First-principles data

Compound, Symmetry, Functional, Result
Ba2Mg4In3Sn, "P-4m2, no. 115", r²SCAN, occupation n_5s per Sn atom 1.7; band center ε_5s − EF of occupied Sn states -7.03 eV; occupation n_5p per Sn atom 3.6; band center ε_5p − EF of occupied Sn states -1.99 eV
W2NiRh, "Pmm2, no. 25", r²SCAN, occupation n_5d per W atom 5.0; band center ε_5d − EF of occupied W states -2.84 eV; occupation n_3d per Ni atom 8.8; band center ε_3d − EF of occupied Ni states -2.20 eV; occupation n_4d per Rh atom 8.2; band center ε_4d − EF of occupied Rh states -3.51 eV
YRuSn3, "I4mm, no. 107", r²SCAN, occupation n_5p per Sn atom 2.6; band center ε_5p − EF of occupied Sn states -3.21 eV
Y8ZnP3Te4, "R-3m, no. 166", r2SCAN+rVV10, occupation n_4d per Y atom 2.1; occupation n_3d per Zn atom 9.9; band center ε_3d − EF of occupied Zn states -7.09 eV; occupation n_3p per P atom 4.0; band center ε_3p − EF of occupied P states -3.18 eV; occupation n_5s per Te atom 1.6
La6Ru3Bi, "P21/m, no. 11", r²SCAN, occupation n_6s per Bi atom 1.6; band center ε_6s − EF of occupied Bi states -10.55 eV; occupation n_6p per Bi atom 3.7; band center ε_6p − EF of occupied Bi states -2.05 eV
Pd6CuGa5, "P2/m, no. 10", r²SCAN, occupation n_4p per Ga atom 2.2; band center ε_4p − EF of occupied Ga states -4.26 eV
CaNi2As2, I4/mmm, r²SCAN, occupation n_3d per Ni atom 9.0; band center ε_3d − EF of occupied Ni states -2.07 eV; occupation n_4s per As atom 1.7; band center ε_4s − EF of occupied As states -12.10 eV; occupation n_4p per As atom 4.0; band center ε_4p − EF of occupied As states -4.40 eV
Hf2Co2Pt2ZnAl, "P-4m2, no. 115", r²SCAN, occupation n_3d per Zn atom 10; band center ε_3d − EF of occupied Zn states -7.38 eV; occupation n_3p per Al atom 2.6; band center ε_3p − EF of occupied Al states -3.86 eV
Ag2Ta2(P2O7)3, "P63/m, no. 176", r²SCAN, occupation n_2p per O atom 4.8; occupied O 2p band centre relative to the VBM -4.81 eV
Pd6Au5Te, "Immm, no. 71", r²SCAN, occupation n_4d per Pd atom 9.4; band center ε_4d − EF of occupied Pd states -2.62 eV; occupation n_5d per Au atom 9.8; band center ε_5d − EF of occupied Au states -4.01 eV; occupation n_5s per Te atom 1.7; band center ε_5s − EF of occupied Te states -12.87 eV
Ta2Te2Se, "C2/m, no. 12", r2SCAN+rVV10, occupation n_4p per Se atom 4.4; band center ε_4p − EF of occupied Se states -3.57 eV
PdPt2Ge4, "C2/m, no. 12", r²SCAN, occupation n_4d per Pd atom 9.2; band center ε_4d − EF of occupied Pd states -4.03 eV; occupation n_5d per Pt atom 8.9; band center ε_5d − EF of occupied Pt states -4.30 eV; occupation n_4s per Ge atom 1.5; band center ε_4s − EF of occupied Ge states -8.84 eV